Computed values

Task: estimate the r2SCAN result for Cu4GeO4 in P42/n, No. 86.
Answer: formation energy -0.9 eV/atom